Computed values

ZnAlAsTe (P-421m) by r2SCAN => unit cell volume 409.6 Å³, number of formula units Z 4
CuS2 (Pa-3) by PET-OMAD-S (machine-learned potential) => unit cell volume (Z = 4) 185.7 Å³
tetragonal Mo<sub>2</sub>CrPtN (P4/mmm) by r2SCAN => unit cell volume 65.85 Å³, number of formula units Z 1
normal spinel magnesium orthostannate by PBEsol => unit cell volume (Z = 8) 632.1 Å³, volume per atom 11.29 Å³
LaSF (Pnma) by r2SCAN => unit cell volume (12 atoms) 272.6 Å³, volume per atom 22.71 Å³
PtAlSi (P4/nmm) by optB86b-vdW => unit cell volume (6 atoms) 99.46 Å³, volume per atom 16.58 Å³
cubic ZrRuRhGa (F-43m) by HSE06 => unit cell volume (16 atoms) 243.7 Å³, volume per atom 15.23 Å³
orthorhombic Ca<sub>2</sub>YRuO<sub>6</sub> (Cmc2<sub>1</sub>) by r2SCAN => unit cell volume 552.4 Å³, number of formula units Z 4
tetragonal FePt<sub>3</sub> (P4/mmm) by WC (remark: not the ground state) => unit cell volume (4 atoms) 57.47 Å³
monoclinic Ga<sub>6</sub>InN<sub>2</sub>As<sub>5</sub> (Cm) by r2SCAN => unit cell volume 549.0 Å³, number of formula units Z 2
high-pressure clinoenstatite (MgSiO3) (C2/c) by r²SCAN+U => unit cell volume (Z = 8) 404.0 Å³
trigonal Ba<sub>3</sub>STe<sub>2</sub> (P-3m1) by r2SCAN => unit cell volume 240.3 Å³, number of atoms in the cell 6
triclinic Be<sub>2</sub>H<sub>3</sub>BO<sub>5</sub> (P1) by rVV10 => unit cell volume 91.80 Å³, number of atoms in the cell 11
orthorhombic Rh<sub>6</sub>Cu<sub>3</sub>Sn<sub>2</sub>Si (Immm) by optPBE-vdW => unit cell volume (Z = 2) 346.5 Å³
Ti4Ir (I4/m) by vdW-DF-cx => unit cell volume (10 atoms) 156.9 Å³
tetragonal ZrSn<sub>2</sub>O<sub>4</sub> (P4/nmm) by r²SCAN+rVV10 => unit cell volume (Z = 2) 200.3 Å³, volume per atom 14.31 Å³
LiMnFe2O4 (P1) by r²SCAN+U => unit cell volume (8 atoms) 78.16 Å³
CuAgCoBr4 (I-4) by HSE06 => unit cell volume 412.4 Å³, number of formula units Z 2
tetragonal HfNiGa<sub>2</sub> (I4mm) by r2SCAN => unit cell volume (Z = 20) 1197 Å³, volume per atom 14.96 Å³
monoclinic Sn<sub>2</sub>Ge<sub>2</sub>Te<sub>3</sub>Se (Pm) by rev-vdW-DF2 => unit cell volume 231.8 Å³, number of formula units Z 1, volume per atom 28.98 Å³
cubic Sr<sub>20</sub>La<sub>7</sub>O<sub>26</sub> (Fm-3m) by r2SCAN => unit cell volume (212 atoms) 3723 Å³
tetragonal VSn<sub>3</sub> (P4<sub>2</sub>/mnm) by PBEsol => unit cell volume 362.4 Å³, number of atoms in the cell 16
orthorhombic Sc<sub>3</sub>Hf<sub>2</sub>TiIr<sub>6</sub> (Cmmm) by BEEF-vdW => unit cell volume (24 atoms) 406.9 Å³
orthorhombic Y<sub>3</sub>Ni<sub>2</sub>Ge<sub>3</sub> (Cmcm) by r2SCAN => unit cell volume (32 atoms) 607.4 Å³